First-principles data

Calculations on interstitial bromine (Br_i) in La2NBr2F [Ibam] with r2SCAN with HSE06 band edges yield a transition level above valence band (+1/-1) of 1.23 eV and a transition level below conduction band (+1/-1) of 2.54 eV.
With r2SCAN+rVV10, we obtain for Cu3Bi [P-3m1] a reflectance (450 nm) of 56 %, a reflectance (550 nm) of 66 %, a reflectance (633 nm) of 76 % and a reflectance (650 nm) of 77 %.